Computed values

Formula; Space group; Case; Theory; Complex binding energy (B_{Si}′ + H_{i}^{•} ⇌ (B_{Si}-H_{i})^{×}, positive means attraction) [eV]; Complex binding energy (B_{Si}′ + H_{i}^{×} ⇌ (B_{Si}-H_{i})′, positive means attraction) [eV]
4H-SiC; P63mc; B on Si's site next to interstitial H; hybrid DFT (HSE06); 2.30; 1.52